First-principles data

Within MACE-MPA-0 (machine-learned potential), SrO (strontium oxide) [P4_2/mnm] is found to have a unit-cell volume (Z = 4) of 190.6 Å³.
Ca3MgSi4O12 [Ia-3] was studied in DFT (r2SCAN), where its unit-cell volume equals 1662 Å³, its number of formula units Z equals 8 and its volume per atom equals 10.39 Å³.
Within DFT-PBE, HfTiC2 [Pmmn] is found to have a unit-cell volume of 91.44 Å³ and a number of formula units Z of 2.
Within DFT-PBEsol, HfS2 (hafnium disulfide) [Pnma] is found to have a unit-cell volume (Z = 4) of 206.8 Å³ and a volume per atom of 17.23 Å³.